Calculations on MgPtIn2 [Fm-3m] with DFT-r2SCAN yield a density ρ of 9.70 g/cm3, a cohesion energy of 3.29 eV atom⁻¹ and an electronic DOS g(E_F) of 0.53 per eV per atom.
Calculations on BaNi2SiP3 [P4_2/mmc] with DFT-r2SCAN yield a density ρ of 4.95 g/cm3, a ΔE vs. competing phases of 71 meV/atom, a cohesion energy of 4.41 eV atom⁻¹ and an electronic DOS g(E_F) of 0.30 per eV per atom.
With DFT-PBE, we obtain for ordered Mg0.2Zn0.8O [R3m] (at p = 10 GPa) a hole effective mass (harmonic mean over directions) of 0.570 m_0.
With DFT-r2SCAN, we obtain for ordered ScGa0.5Al0.5 [Cmcm] an atomic volume of 19.4 Å³ per atom.